DFT results

alpha-Sr3(PO4)2 (space group R-3m) by vdW-DF3-opt2 -> enthalpy of formation -3.10 eV per atom; vs lab value: formation enthalpy -3.287 eV/atom (298 K)
Sr10InRu4O20 (strontium indium ruthenium oxide) (space group I4/m) by r2SCAN -> enthalpy of formation -2.39 eV per atom
Li2LaNpO2Se2 (space group P4mm) by r2SCAN -> enthalpy of formation -2.55 eV per atom
K2Si2O5 (space group Cc) by HSE06+D3 -> enthalpy of formation -2.69 eV per atom; vs lab value: formation enthalpy -2508.7 kJ/mol (monoclinic, 298 K)
Pt4AuCu (space group P4/mmm) by r2SCAN+rVV10 -> enthalpy of formation -0.03 eV per atom
Nb2MoSi (niobium molybdenum silicide) (space group P42/mmc) by PET-OMat-S (machine-learned potential) -> enthalpy of formation -0.36 eV per atom
intermetallic Mg4Ag6InHg (space group P21/m), 2/2 SL by r2SCAN -> enthalpy of formation -0.15 eV per atom
ZnBe4O5 (space group Imm2) by r2SCAN -> enthalpy of formation -2.64 eV per atom